AgNaB₂Se₄ (I422) was studied in PBEsol, where its cell volume (16 atoms) equals 290.0 Å³.